DFT results

CaIrGe2 (Cmcm, no. 63)
functional: DFT (r2SCAN)
states at the Fermi level per eV per atom of its element (Ca 3d): 0.30
states at the Fermi level per eV per atom of its element (Ir 5d): 0.44
states at the Fermi level per eV per atom of its element (Ge 4s): 0.049
states at the Fermi level per eV per atom of its element (Ge 4p): 0.35

VFe2Ni5 (Fmm2, no. 42)
functional: DFT (r2SCAN)
states at the Fermi level per eV per atom of its element (V 3d): 1.11
states at the Fermi level per eV per atom of its element (Fe 3d): 0.58
states at the Fermi level per eV per atom of its element (Ni 3d): 0.61

V6Cr5Ni (Immm)
functional: DFT (r2SCAN)
states at the Fermi level per eV per atom of its element (V 3d): 0.86
states at the Fermi level per eV per atom of its element (Cr 3d): 0.47
states at the Fermi level per eV per atom of its element (Ni 3d): 0.40

SrZnP (Pnma, no. 62)
functional: DFT (r2SCAN)
states at the Fermi level per eV per atom of its element (Sr 4d): 0.26
states at the Fermi level per eV per atom of its element (Zn 3d): 0.015
states at the Fermi level per eV per atom of its element (P 3p): 0.56

BaTl2 (P63/mmc, no. 194)
functional: DFT (r2SCAN)
states at the Fermi level per eV per atom of its element (Ba 5d): 0.12
states at the Fermi level per eV per atom of its element (Tl 6s): 0.018
states at the Fermi level per eV per atom of its element (Tl 6p): 0.094

MgNiCu4Zn2 (P4/mmm, no. 123)
functional: DFT (r2SCAN)
states at the Fermi level per eV per atom of its element (Ni 3d): 0.84
states at the Fermi level per eV per atom of its element (Cu 3d): 0.095
states at the Fermi level per eV per atom of its element (Zn 3d): 0.008

NiRh4ZnIn2 (P4/mmm, no. 123)
functional: DFT (r2SCAN)
states at the Fermi level per eV per atom of its element (Ni 3d): 1.19
states at the Fermi level per eV per atom of its element (Rh 4d): 0.41
states at the Fermi level per eV per atom of its element (Zn 3d): 0.007
states at the Fermi level per eV per atom of its element (In 5s): 0.023
states at the Fermi level per eV per atom of its element (In 5p): 0.10

V3Fe4Ga (R-3m, no. 166)
functional: DFT (r2SCAN)
states at the Fermi level per eV per atom of its element (V 3d): 0.74
states at the Fermi level per eV per atom of its element (Fe 3d): 0.94
states at the Fermi level per eV per atom of its element (Ga 4s): 0.015
states at the Fermi level per eV per atom of its element (Ga 4p): 0.22

Zr3Ir6Si5 (Pmmn)
functional: DFT (r2SCAN)
states at the Fermi level per eV per atom of its element (Zr 4d): 0.74
states at the Fermi level per eV per atom of its element (Ir 5d): 0.35
states at the Fermi level per eV per atom of its element (Si 3p): 0.20

Ca2Zn7Al (P-4m2, no. 115)
functional: DFT (r2SCAN)
states at the Fermi level per eV per atom of its element (Ca 3d): 0.59
states at the Fermi level per eV per atom of its element (Zn 3d): 0.008
states at the Fermi level per eV per atom of its element (Al 3p): 0.48

Sr2Pd3Bi4 (I4/mmm)
functional: r2SCAN+rVV10
states at the Fermi level per eV per atom of its element (Sr 4d): 0.33
states at the Fermi level per eV per atom of its element (Pd 4d): 0.25
states at the Fermi level per eV per atom of its element (Bi 6s): 0.029
states at the Fermi level per eV per atom of its element (Bi 6p): 0.46

Fe5Si3 (Cmmm)
functional: DFT (r2SCAN)
states at the Fermi level per eV per atom of its element (Fe 3d): 0.32
states at the Fermi level per eV per atom of its element (Si 3p): 0.048

Bi5Sb7 (Cm, no. 8)
functional: r2SCAN+rVV10
states at the Fermi level per eV per atom of its element (Bi 6s): 0.003
states at the Fermi level per eV per atom of its element (Bi 6p): 0.011
states at the Fermi level per eV per atom of its element (Sb 5s): 0.002
states at the Fermi level per eV per atom of its element (Sb 5p): 0.015

Ti6Fe5Ru (Immm, no. 71)
functional: DFT (r2SCAN)
states at the Fermi level per eV per atom of its element (Ti 3d): 0.17
states at the Fermi level per eV per atom of its element (Fe 3d): 0.13
states at the Fermi level per eV per atom of its element (Ru 4d): 0.068

Rh6Pt (C2/m, no. 12)
functional: DFT (r2SCAN)
states at the Fermi level per eV per atom of its element (Rh 4d): 1.32
states at the Fermi level per eV per atom of its element (Pt 5d): 0.88

Co5Pt (Cm, no. 8)
functional: DFT (r2SCAN)
states at the Fermi level per eV per atom of its element (Co 3d): 0.74
states at the Fermi level per eV per atom of its element (Pt 5d): 0.29

TiRhSn (P63/mmc, no. 194)
functional: DFT (r2SCAN)
states at the Fermi level per eV per atom of its element (Ti 3d): 0.80
states at the Fermi level per eV per atom of its element (Rh 4d): 0.36
states at the Fermi level per eV per atom of its element (Sn 5s): 0.019
states at the Fermi level per eV per atom of its element (Sn 5p): 0.19

Sc3HgO (Pm-3m, no. 221)
functional: DFT (r2SCAN)
states at the Fermi level per eV per atom of its element (Sc 3d): 0.69
states at the Fermi level per eV per atom of its element (Hg 5d): 0.045
states at the Fermi level per eV per atom of its element (O 2p): 0.022

Ti5TaOs4 (P4/mmm, no. 123)
functional: DFT (r2SCAN)
states at the Fermi level per eV per atom of its element (Ti 3d): 0.46
states at the Fermi level per eV per atom of its element (Ta 5d): 0.72
states at the Fermi level per eV per atom of its element (Os 5d): 0.097

La2Fe14B (P42/mnm)
functional: DFT (r2SCAN)
states at the Fermi level per eV per atom of its element (La 5d): 0.34
states at the Fermi level per eV per atom of its element (La 4f): 0.062
states at the Fermi level per eV per atom of its element (Fe 3d): 0.33
states at the Fermi level per eV per atom of its element (B 2p): 0.31

MnNi2 (I41/amd, no. 141)
functional: DFT (r2SCAN)
states at the Fermi level per eV per atom of its element (Mn 3d): 0.23
states at the Fermi level per eV per atom of its element (Ni 3d): 0.51

Ba6AsTe2At3 (C2/m, no. 12)
functional: r2SCAN+rVV10
states at the Fermi level per eV per atom of its element (Ba 5d): 0.77
states at the Fermi level per eV per atom of its element (As 4s): 0.005
states at the Fermi level per eV per atom of its element (As 4p): 0.043
states at the Fermi level per eV per atom of its element (Te 5s): 0.005
states at the Fermi level per eV per atom of its element (Te 5p): 0.033
states at the Fermi level per eV per atom of its element (At 6p): 0.036

La3NiRu (Pmmn)
functional: DFT (r2SCAN)
states at the Fermi level per eV per atom of its element (La 5d): 0.82
states at the Fermi level per eV per atom of its element (La 4f): 0.078
states at the Fermi level per eV per atom of its element (Ni 3d): 0.30
states at the Fermi level per eV per atom of its element (Ru 4d): 0.53

Ti3TaNb (C2/m, no. 12)
functional: DFT (r2SCAN)
states at the Fermi level per eV per atom of its element (Ti 3d): 1.16
states at the Fermi level per eV per atom of its element (Ta 5d): 0.83
states at the Fermi level per eV per atom of its element (Nb 4d): 0.84